Calculated properties

According to r2SCAN+U shifted to the HSE06 gap, K2CuFeCl6 (#225) has a long-wavelength refractive index of 2.40, an ε_inf of 5.76, a refractive index at 589 nm of 4.34, an absorption threshold for vertical transitions at α = 1 μm⁻¹ of 1.93 eV, a calculated energy difference ΔE (absorption onset minus band gap) of 0.33 eV and an absorption threshold for vertical transitions at α = 10 μm⁻¹ of 1.97 eV.

According to r2SCAN+rVV10 shifted to the HSE06 gap, C8H12Br2Se (#15) has a long-wavelength refractive index of 1.86, an ε_inf of 3.45, a refractive index at 589 nm of 1.90, a long-wavelength refractive-index anisotropy of 0.240, a 589 nm birefringence of 0.279 and an Abbe number of 23.

At the r2SCAN+U shifted to the HSE06 gap level, Cs2U(PO4)2 (#164) shows a long-wavelength refractive index of 1.60, an ε_inf of 2.56, a refractive index at 589 nm of 1.62, a long-wavelength refractive-index anisotropy of 0.011, a 589 nm birefringence of 0.014 and an Abbe number of 48.

At the r2SCAN+rVV10 shifted to the HSE06 gap level, C22H10F6 (#14) shows a long-wavelength refractive index of 1.93, an ε_inf of 3.71, a refractive index at 589 nm of 2.07, a long-wavelength refractive-index anisotropy of 0.737, a 589 nm birefringence of 0.990 and an absorption threshold for vertical transitions at α = 1 μm⁻¹ of 3.11 eV.

According to r2SCAN shifted to the HSE06 gap, TlCeNbO5 (#15) has a long-wavelength refractive index of 2.04, an ε_inf of 4.15, a refractive index at 589 nm of 2.10, a long-wavelength refractive-index anisotropy of 0.122, a 589 nm birefringence of 0.140 and an Abbe number of 22.

At the r2SCAN shifted to the HSE06 gap level, Ra2PuSnO6 (Fm-3m) shows a long-wavelength refractive index of 1.97, an ε_inf of 3.87, a refractive index at 589 nm of 2.00, an Abbe number of 41, an absorption threshold for vertical transitions at α = 1 μm⁻¹ of 3.60 eV and a calculated energy difference ΔE (absorption onset minus band gap) of 0.29 eV.

According to r2SCAN+rVV10 shifted to the HSE06 gap, C30H20Cl2 (#2) has a long-wavelength refractive index of 2.05, an ε_inf of 4.20, a refractive index at 589 nm of 2.54, a long-wavelength refractive-index anisotropy of 0.771, a 589 nm birefringence of 1.744 and an absorption threshold for vertical transitions at α = 1 μm⁻¹ of 2.30 eV.

According to r2SCAN shifted to the HSE06 gap, SrAl2S4 (I422) has a long-wavelength refractive index of 2.08, an ε_inf of 4.34, a refractive index at 589 nm of 2.14, a long-wavelength refractive-index anisotropy of 0.060, a 589 nm birefringence of 0.066 and an Abbe number of 26.

According to r2SCAN+rVV10 shifted to the HSE06 gap, PbGa2NpBr8 (P2/m) has a long-wavelength refractive index of 2.23, an ε_inf of 4.96, a refractive index at 589 nm of 1.88, a long-wavelength refractive-index anisotropy of 0.239, a 589 nm birefringence of 0.466 and an absorption threshold for vertical transitions at α = 1 μm⁻¹ of 1.45 eV.

At the r2SCAN shifted to the HSE06 gap level, Sr3Ga2O5Cl2 (#19) shows a long-wavelength refractive index of 1.73, an ε_inf of 3.00, a refractive index at 589 nm of 1.76, a long-wavelength refractive-index anisotropy of 0.004, a 589 nm birefringence of 0.004 and an Abbe number of 45.

At the r2SCAN+rVV10 shifted to the HSE06 gap level, Pb2DyUS6 (R3) shows a long-wavelength refractive index of 2.70, an ε_inf of 7.26, a refractive index at 589 nm of 2.98, a long-wavelength refractive-index anisotropy of 0.095, a 589 nm birefringence of 0.138 and an absorption threshold for vertical transitions at α = 1 μm⁻¹ of 2.48 eV.

According to r2SCAN shifted to the HSE06 gap, CaP2 (P21/c) has a long-wavelength refractive index of 2.98, an ε_inf of 8.85, a refractive index at 589 nm of 3.63, a long-wavelength refractive-index anisotropy of 0.351, a 589 nm birefringence of 0.633 and an absorption threshold for vertical transitions at α = 1 μm⁻¹ of 2.00 eV.

At the r2SCAN shifted to the HSE06 gap level, ZrSnO4 (I-4m2) shows a long-wavelength refractive index of 1.91, an ε_inf of 3.65, a refractive index at 589 nm of 1.95, a long-wavelength refractive-index anisotropy of 0.016, a 589 nm birefringence of 0.016 and an Abbe number of 38.

At the r2SCAN shifted to the HSE06 gap level, Mg2InVO6 (R3) shows a long-wavelength refractive index of 2.19, an ε_inf of 4.81, a refractive index at 589 nm of 2.31, a long-wavelength refractive-index anisotropy of 0.100, a 589 nm birefringence of 0.122 and an Abbe number of 13.

At the r2SCAN+rVV10 shifted to the HSE06 gap level, KPuBr6 (#148) shows a long-wavelength refractive index of 2.12, an ε_inf of 4.49, a refractive index at 589 nm of 2.00, a long-wavelength refractive-index anisotropy of 0.018, a 589 nm birefringence of 0.435 and an absorption threshold for vertical transitions at α = 1 μm⁻¹ of 1.65 eV.

According to r2SCAN shifted to the HSE06 gap, CdIn2F8 (#12) has a long-wavelength refractive index of 1.50, an ε_inf of 2.26, a refractive index at 589 nm of 1.52, a long-wavelength refractive-index anisotropy of 0.028, a 589 nm birefringence of 0.029 and an Abbe number of 68.

At the r2SCAN shifted to the HSE06 gap+SOC level, Cs3IrF6 (#12) shows a long-wavelength refractive index of 1.56, an ε_inf of 2.42, a refractive index at 589 nm of 1.57, a long-wavelength refractive-index anisotropy of 0.003, a 589 nm birefringence of 0.004 and an Abbe number of 71.

At the r2SCAN+rVV10 shifted to the HSE06 gap level, C14H20N2O (#2) shows a long-wavelength refractive index of 1.66, an ε_inf of 2.76, a refractive index at 589 nm of 1.68, a long-wavelength refractive-index anisotropy of 0.081, a 589 nm birefringence of 0.090 and an Abbe number of 56.

According to r2SCAN shifted to the HSE06 gap, Bi2O2S (#164) has a long-wavelength refractive index of 2.99, an ε_inf of 8.93, a refractive index at 589 nm of 3.31, a long-wavelength refractive-index anisotropy of 0.044, a 589 nm birefringence of 0.031 and an absorption threshold for vertical transitions at α = 1 μm⁻¹ of 2.83 eV.

According to r2SCAN shifted to the HSE06 gap, Ba4ZnTiTa2O12 (P4/mmm) has a long-wavelength refractive index of 2.14, an ε_inf of 4.59, a refractive index at 589 nm of 2.20, a long-wavelength refractive-index anisotropy of 0.007, a 589 nm birefringence of 0.008 and an Abbe number of 25.

At the r2SCAN+rVV10 shifted to the HSE06 gap level, Tl3NdY2Se6 (#12) shows a long-wavelength refractive index of 2.72, an ε_inf of 7.43, a refractive index at 589 nm of 2.98, a long-wavelength refractive-index anisotropy of 0.081, a 589 nm birefringence of 0.106 and an absorption threshold for vertical transitions at α = 1 μm⁻¹ of 2.78 eV.

According to r2SCAN shifted to the HSE06 gap, Tl4Mg3SnF12 (#229) has a long-wavelength refractive index of 1.82, an ε_inf of 3.32, a refractive index at 589 nm of 1.87, an Abbe number of 24, an absorption threshold for vertical transitions at α = 1 μm⁻¹ of 4.44 eV and a calculated energy difference ΔE (absorption onset minus band gap) of 0.14 eV.

At the r2SCAN shifted to the HSE06 gap level, RbKSeO3 (#164) shows a long-wavelength refractive index of 1.65, an ε_inf of 2.72, a refractive index at 589 nm of 1.67, a long-wavelength refractive-index anisotropy of 0.092, a 589 nm birefringence of 0.100 and an Abbe number of 42.

According to r2SCAN+rVV10 shifted to the HSE06 gap, Rb3Nd2HoTe6 (#12) has a long-wavelength refractive index of 2.48, an ε_inf of 6.14, a refractive index at 589 nm of 2.79, a long-wavelength refractive-index anisotropy of 0.166, a 589 nm birefringence of 0.309 and an absorption threshold for vertical transitions at α = 1 μm⁻¹ of 2.72 eV.